Calculated properties

Compound	Symmetry	Functional	Result
Hf3P2	Pnma	r2SCAN	conventional cell volume 358.0 Å³; number of atoms in the cell 20
HfTiS4	P-3m1, #164	MACE-MPA-0+D3(BJ) (machine-learned potential)	conventional cell volume 121.6 Å³; number of formula units Z 1
AgSF6	Fm-3m, #225	LDA	conventional cell volume (Z = 4) 511.5 Å³; volume per atom 15.98 Å³
Mg2Zr	C2/m, #12	r2SCAN	conventional cell volume (Z = 4) 267.6 Å³
niobium oxide trichloride (NbOCl3)	P-42_1m, #113	PET-OMat-S+D3(BJ) (machine-learned potential)	conventional cell volume 469.0 Å³; number of atoms in the cell 20
CaAu2P	Cm	PBEsol	conventional cell volume (Z = 2) 169.9 Å³
Au3Cd3Sn7	P3m1	r2SCAN	conventional cell volume (Z = 1) 363.1 Å³
high quartz (silicon(IV) oxide)	-	SevenNet-0 (machine-learned potential)	conventional cell volume 126.2 Å³; number of formula units Z 3
NbV3O8	P2/m	MACE-MPA-0 (machine-learned potential)	conventional cell volume (12 atoms) 132.2 Å³
SrCo2Ga3	Cmcm	r2SCAN	conventional cell volume (24 atoms) 412.1 Å³; volume per atom 17.17 Å³
Sc4ZrTl3	I4/mcm, #140	r2SCAN	conventional cell volume (32 atoms) 744.3 Å³
wurtzite gallium mononitride	-	GFN1-xTB (tight binding)	conventional cell volume (Z = 2) 51.83 Å³
HfWO5	C2	MACE-MPA-0 (machine-learned potential)	conventional cell volume 353.9 Å³; number of atoms in the cell 28
TiBeBC	P-3m1	r²SCAN+rVV10	conventional cell volume 66.24 Å³; number of formula units Z 2
Co3CuIn2	P3m1	SevenNet-0 (machine-learned potential)	conventional cell volume (Z = 1) 89.18 Å³
FeCo2	C2/m	MEAM (force field)	conventional cell volume (Z = 4) 136.5 Å³